Computed values

| Crystal | Symmetry | Method | Result |
|---|---|---|---|
| yttrium(III) telluride (Y2Te3) | Fddd, No. 70 | r2SCAN+rVV10 | volume of the conventional unit cell (Z = 16) 2769 Å³ |
| Zr2Ag | I4/mmm, No. 139 | DFT (r2SCAN) | volume of the conventional unit cell 127.8 Å³; number of atoms in the cell 6; volume per atom 21.30 Å³ |
| Tl4BaI6 | P4/mnc, No. 128 | r2SCAN+rVV10 | volume of the conventional unit cell (Z = 2) 888.8 Å³ |
| InAlSe2 | C2/c | DFT-PBEsol | volume of the conventional unit cell 402.5 Å³; number of formula units Z 4 |
| Al4P2AsSb | P3m1 | r2SCAN+rVV10 | volume of the conventional unit cell (8 atoms) 184.2 Å³; volume per atom 23.02 Å³ |
| Rb2InBiBrCl5 | P1, No. 1 | PET-MAD-S 1.6 (machine-learned potential) | volume of the conventional unit cell (10 atoms) 356.2 Å³; volume per atom 35.62 Å³ |
| ZrOs | Pm-3m, No. 221 | DFT (r2SCAN) | volume of the conventional unit cell 35.06 Å³; number of formula units Z 1 |
| B2AsSb | R3m, No. 160 | DFT-PBEsol | volume of the conventional unit cell (hexagonal axes) 189.5 Å³; number of atoms in the cell 12 |